First-principles data

crystal; space group; method; result
ThLi2Rb2Se4; C2/m, #12; HSE06; "calculated least direct gap 2.96 eV; calculated band gap with spin-orbit coupling 2.88 eV; calculated least direct gap with spin-orbit coupling 2.90 eV"
NiN6H12O4; C2/m, #12; HSE06; calculated least direct gap 3.71 eV